DFT results

| Compound | Symmetry | Theory | Coherence length without defects in r2SCAN, with any correction for spin-orbit coupling [nm] | Product of λ and the phonons' mean square energy in r2SCAN, with any correction for spin-orbit coupling [meV²] | Logarithmic mean energy of the phonons that couple in r2SCAN, with any correction for spin-orbit coupling [meV] |
|---|---|---|---|---|---|
| TiHf3N4 | R-3m | Eliashberg theory (on r2SCAN's linear response, with PBEsol's spin-orbit correction) | 47 | 1108 | 24.8 |